Simulation summary

triclinic Ga5Al3GeO14 (P1), pair: Al Ga by a learned potential, in random cells that it relaxed and DFT didn't -> E_ord (MLIP energies, cells relaxed with the MLIP and not DFT) 9 meV/atom